DFT results

We ran DFT (PBE) on TiOTe in P3m1 and found that its unit cell volume (3 atoms) is 61.54 Å³.
When Co2Pd in P-62m is calculated with CHGNet 0.3.0 (machine-learned potential), the unit cell volume (Z = 2) is 75.90 Å³.
When LiScTe2 in Imm2 is calculated with DFT (r2SCAN), the unit cell volume is 414.4 Å³ and the number of atoms in the cell is 16.
When PtPd2 in Immm is calculated with DFT-LDA, the unit cell volume (6 atoms) is 86.25 Å³ and the volume per atom is 14.38 Å³.
When Si2GeO6 in C222 is calculated with SevenNet-l3i5 (machine-learned potential), the unit cell volume is 267.8 Å³ and the number of formula units Z is 2.
When Ca3Au2Al9 in Immm is calculated with DFT (r2SCAN), the unit cell volume is 555.8 Å³, the number of atoms in the cell is 28 and the volume per atom is 19.85 Å³.
When PbHg4S5 in I-4m2 is calculated with DFT (PBEsol), the unit cell volume is 543.2 Å³ and the number of atoms in the cell is 20.
We ran r2SCAN+rVV10 on CdZn3Ga4Sb4Te4 in R3m and found that its unit cell volume (hexagonal axes, 48 atoms) is 1395 Å³.
When Sr3HfSn2O9 in P4/mmm is calculated with DFT (PBEsol), the unit cell volume (Z = 1) is 203.0 Å³.
We ran r2SCAN+U on LiCr2Cl6 in C2 and found that its unit cell volume is 362.2 Å³ and its number of atoms in the cell is 18.
When Ti3Si3Mo2Ru4 in I4/mmm is calculated with MS0, the unit cell volume (Z = 2) is 329.6 Å³.
We ran PET-OMAD-S (machine-learned potential) on Ag2CdSnSeS3 in Pm and found that its unit cell volume is 198.3 Å³ and its number of atoms in the cell is 8.
When RbCaCO3F in P-6m2 is calculated with SevenNet-0 (machine-learned potential), the unit cell volume is 109.6 Å³ and the number of formula units Z is 1.
We ran DFT (r2SCAN) on MgAg2Zn in Fm-3m and found that its unit cell volume (16 atoms) is 264.8 Å³.
We ran DFT (PBEsol) on TaPd4 in I4/m and found that its unit cell volume (10 atoms) is 149.0 Å³ and its volume per atom is 14.90 Å³.
When La2GeBr2 in C2/m is calculated with rev-vdW-DF2, the unit cell volume is 331.9 Å³ and the number of formula units Z is 2.
When MgSn2Te4 in C2/m is calculated with r2SCAN+rVV10, the unit cell volume is 433.3 Å³, the number of formula units Z is 2 and the volume per atom is 30.95 Å³.
We ran mBEEF on WRu3Ge4 in R3 and found that its unit cell volume (hexagonal axes) is 340.3 Å³ and its number of formula units Z is 3.
When W2Al in I4/mcm is calculated with MS-PBEl, the unit cell volume (12 atoms) is 182.6 Å³.
We ran DFT (r2SCAN) on PtRu in R-3m and found that its unit cell volume (hexagonal axes) is 86.55 Å³ and its number of atoms in the cell is 6.
When In2Ge3Te3O18 in R32 is calculated with DFT (r2SCAN), the unit cell volume (hexagonal axes) is 927.4 Å³, the number of atoms in the cell is 78 and the volume per atom is 11.89 Å³.
We ran r2SCAN+U on AgFeO2 in I-4m2 and found that its unit cell volume is 512.0 Å³ and its number of atoms in the cell is 32.
We ran rev-vdW-DF2 on Ge2SSe3 in Cm and found that its unit cell volume is 345.3 Å³, its number of atoms in the cell is 12 and its volume per atom is 28.77 Å³.
When YbMn2Ge2 in I4/mmm is calculated with DFT (PBEsol), the unit cell volume is 160.9 Å³ and the number of formula units Z is 2.
When Ag2LaAs2 in P-3m1 is calculated with SevenNet-l3i5 (machine-learned potential), the unit cell volume is 120.0 Å³, the number of atoms in the cell is 5 and the volume per atom is 24.00 Å³.
We ran DFT (r2SCAN) on NiPt3H2 in P-3m1 and found that its unit cell volume (6 atoms) is 63.18 Å³ and its volume per atom is 10.53 Å³.
We ran rVV10 on GeAsSe in Pnna and found that its unit cell volume (24 atoms) is 639.9 Å³.
When YPd3Al2 in P6/mmm is calculated with PET-OMat-S (machine-learned potential), the unit cell volume (Z = 1) is 106.5 Å³ and the volume per atom is 17.75 Å³.
We ran DFT (r2SCAN) on LiMgCuGa in P63mc and found that its unit cell volume (Z = 2) is 127.8 Å³ and its volume per atom is 15.97 Å³.
We ran DFT (PBEsol) on cubic perovskite BaNbO3 in Pm-3m and found that its unit cell volume (Z = 1) is 67.58 Å³ and its volume per atom is 13.52 Å³.
When Ga6NP5 in P3m1 is calculated with DFT (r2SCAN), the unit cell volume is 225.0 Å³, the number of atoms in the cell is 12 and the volume per atom is 18.75 Å³.
We ran DFT (r2SCAN) on NaBa4Lu3H6O6 in Cmmm and found that its unit cell volume (40 atoms) is 637.6 Å³ and its volume per atom is 15.94 Å³.